Computed values

1. La2AuZnSi2 in P-6m2: SevenNet-0 (machine-learned potential) unit cell volume (Z = 1) 138.3 Å³
2. Cu3KO2 in #142: r2SCAN+U unit cell volume 1623 Å³, number of atoms in the cell 96, volume per atom 16.91 Å³
3. AlMoZn2 in #123: r²SCAN unit cell volume (4 atoms) 56.85 Å³
4. Nb3Ni4 in #139: r²SCAN unit cell volume (Z = 2) 192.8 Å³